* Bi$_{2}$SeS$_{2}$ (Immm), (010)-oriented surface, terminated by Bi$_{2}$SeS$_{2}$ over Bi$_{2}$SeS$_{2}$, from the bulk band edges: r2SCAN+rVV10 E$_{vac}$ − E$_{CBM}$ 4.25 eV
* CaZn7O8 (P3m1), (11-20) surface, ending in half a plane of Zn4O2 over O, from the bulk band edges: DFT-HSE06 E$_{vac}$ − E$_{CBM}$ 3.60 eV
* AgHg$_{2}$GaS$_{4}$ (I$\bar{4}$2m), (110)-oriented surface, terminated by a half-occupied layer of Hg over S, from the bulk band edges: DFT-HSE06 E$_{vac}$ − E$_{CBM}$ 5.27 eV
* AgInGeO$_{4}$ (I$\bar{4}$), (100)-oriented surface, 13.5 Å thick: DFT-r2SCAN E$_{vac}$ − E$_{CBM}$ 6.23 eV